First-principles data

Formula, Space group, Functional, Entropy at 298.15 K [J/(mol K)]
VScB₄, No. 191, PET-OMAD-S (machine-learned potential), 64.20